Calculated properties

Na₂LiAsSe₄ (I-4, no. 82) by r2SCAN+rVV10 → cell volume V 401.9 Å³, number of formula units Z 2
BaMnSb2 (I4/mmm) by DFT (PBEsol) (remark: not the ground state) → cell volume 459.3 Å³, number of formula units Z 4, volume per atom 28.71 Å³
Ag4PbBi (F-43m) by TM → volume of the conventional unit cell 502.4 Å³, number of formula units Z 4
CsCu₃O₄ (Cmmm, no. 65) by r2SCAN meta-GGA → unit-cell volume (Z = 2) 291.0 Å³, volume per atom 18.19 Å³